Simulation summary

* Cs2Na(NH2)3 (space group P42/m): r²SCAN energy above hull 0.0 meV/atom, cohesive energy 2.98 eV/atom, density 2.84 g/cm³
* Ag₂MnSiSe₄ (space group I4̄2m): r²SCAN+rVV10 energy above hull 43 meV/atom, cohesive energy 3.62 eV/atom, density 5.22 g/cm³
* Cs₂KTbCl₆ (space group Fm3̄m): r²SCAN+rVV10 (remark: has imaginary modes) most imaginary phonon frequency -43 cm-1, highest phonon frequency 308 cm-1, highest longitudinal phonon frequency at gamma 300 cm-1
* BaSr₂S₃ (space group P3̄m1), Va_Sr[0], pure-element reservoirs, 24-atom supercell: r²SCAN formation energy 8.3 eV
* TeBrO₃F₅ (space group P2₁/c): r²SCAN+rVV10 field gradient Vzz (Te) -8.06 ×10²¹ V/m², field gradient's asymmetry (Te) 0.17, field gradient Vzz (Br) -41.7 ×10²¹ V/m², field gradient's asymmetry (Br) 0.19, quadrupole coupling size (Br) 311 MHz, highest NQR line (Br) 157 MHz
* CaMgZnF₆ (space group P3̄1c), Va_Ca[0], at the Ca-rich extreme: r²SCAN unrelaxed formation energy 15.26 eV, change of net moment 2 μB
* TlAgTeBr₆ (space group P312): HSE calculated band gap 2.3 eV
* BiSc₅Te₄ (space group Immm): r²SCAN+rVV10 shear modulus 35.2 GPa, Young's modulus 90.1 GPa, Poisson ratio 0.28, density 6.16 g/cm³, hydrostatic bulk modulus 68.9 GPa, universal anisotropy index 2.3
* Sr₂(CN₂)Cl₂ (space group C2/m), Si_N: HSE (remark: further charges may be stable) transition level above valence band (+3/+1) 1.91 eV, transition level below conduction band (+3/+1) 3.56 eV, transition level above valence band (+1/0) 2.23 eV, transition level below conduction band (+1/0) 3.23 eV, transition level above valence band (0/-1) 3.15 eV, transition level below conduction band (0/-1) 2.31 eV
* Ti5Si (space group R32), (02-21) surface: r²SCAN work function 3.7 eV
* La₂TeS (space group P6₃/mmc): PET-MAD-S 1.6 (machine-learned potential) shear modulus (Hill average) 27.48 GPa, Young's modulus (Hill average) 72.42 GPa, elastic constant C11 86.77 GPa, elastic constant C12 48.30 GPa, elastic constant C13 56.51 GPa, elastic constant C33 106.9 GPa
* Ba₅Nb₄O₁₅ (space group P3̄m1): r²SCAN shear modulus 63 GPa, Young's modulus 161 GPa